First-principles data

compound  space group  functional  result
Mn4CrS8  R-3m  r2SCAN meta-GGA  elastic shear modulus 38.4 GPa; Young modulus 95.0 GPa; Poisson's ratio ν 0.24; theoretical density 3.67 g/cm3; inverse volume compressibility 59.2 GPa; A^U 0.10
Ca2GaSi3  Fmmm, no. 69  r2SCAN meta-GGA  average atomic basin volume of calcium from Bader analysis 14.3 Å³; average atomic basin volume of gallium from Bader analysis 22.8 Å³; average atomic basin volume of silicon from Bader analysis 24.4 Å³